Calculated properties

formula  symmetry  method  result
NbN  Pm-3m  r²SCAN  DOS within ~0.4 eV of EF 0.698 states/eV per atom
Ga4ZnBe3As4Te4  No. 17  r²SCAN  ΔHf -0.44 eV atom⁻¹
Ba3ZrRuO7  I4mm  r²SCAN  Vzz(Zr) 6.72 ×10²¹ V/m²; asymmetry parameter η of the Zr EFG tensor 0.00; magnitude of CQ(Zr) 28.6 MHz; highest-frequency Zr NQR line 8.58 MHz; Vzz(Ru) 8.50 ×10²¹ V/m²; asymmetry parameter η of the Ru EFG tensor 0.17
YbGa2  P63/mmc  r²SCAN  bare conduction-electron plasma energy Ep 2.37 eV; minimum unscreened plasma energy over polarizations 1.50 eV; lowest plasmon frequency 13.76 eV; percentage of solar radiation absorbed by an opaque slab 43 %; light transmittance τv of a 10 nm layer 10 %; bandwidth of hyperbolic dispersion 0.00 eV